First-principles data

| Compound | Symmetry | Theory | Result |
|---|---|---|---|
| LiAcPt2Si2 (lithium actinium platinum silicide) | P-3m1, no. 164 | r2SCAN | Pt–Si nearest-neighbor distance 2.44 Å; Li–Pt nearest-neighbor distance 2.64 Å; Ac–Si nearest-neighbor distance 3.26 Å |
| BaBi6O4(AsO4)4 | P-1, no. 2 | r2SCAN | As–O nearest-neighbor distance 1.68 Å; Bi–O nearest-neighbor distance 2.14 Å; Ba–O nearest-neighbor distance 2.64 Å |
| La2PtSn | Amm2 | r2SCAN | Pt–Sn nearest-neighbor distance 2.98 Å; La–Pt nearest-neighbor distance 3.06 Å |
| ScNiGa3 intermetallic | Pnma, no. 62 | r2SCAN | Ni–Ga nearest-neighbor distance 2.34 Å; Sc–Ga nearest-neighbor distance 2.84 Å |
| CoRuF6 (cobalt ruthenium fluoride) | P1, no. 1 | r2SCAN+U | Ru–F nearest-neighbor distance 1.90 Å; Co–F nearest-neighbor distance 2.01 Å |
| LaMgCu4Al2 | R-3m | r2SCAN | Cu–Al nearest-neighbor distance 2.49 Å; Mg–Cu nearest-neighbor distance 2.51 Å; La–Cu nearest-neighbor distance 3.14 Å |
| Hf6NiAs2 (hafnium nickel arsenide) | P-62m, no. 189 | r2SCAN | Hf–Ni nearest-neighbor distance 2.55 Å; Hf–As nearest-neighbor distance 2.84 Å |
| BaCaS2 (barium calcium sulfide) | P63/mmc, no. 194 | r2SCAN+rVV10 | Ca–S nearest-neighbor distance 2.89 Å; Ba–S nearest-neighbor distance 3.13 Å |